We ran r²SCAN on ZrAgSn (Pnma) and found that its ε$_1$ at 633 nm is 6.0 and its dielectric loss factor ε″ at 633 nm wavelength is 17. When Sc$_3$IrGaAl$_2$Ge$_2$ (Amm2) is calculated with r²SCAN, the ε$_1$ at 633 nm is 14 and the dielectric loss factor ε″ at 633 nm wavelength is 19.